Simulation summary

Zr3IrPdAuZn3 (#174) / r2SCAN / color coordinate L* 80 / a* -3 / CIELAB b* 1 / metric chroma C*_ab 3
BaCa2LaRu (#123) / r2SCAN / color coordinate L* 78 / a* 0.00 / CIELAB b* 2 / metric chroma C*_ab 2
MoMnSb (#216) / r2SCAN / color coordinate L* 76 / a* 0.00 / CIELAB b* 3 / metric chroma C*_ab 3
Ca2Pt4InSb3 (#115) / r2SCAN / color coordinate L* 76 / a* -3 / CIELAB b* 16 / metric chroma C*_ab 16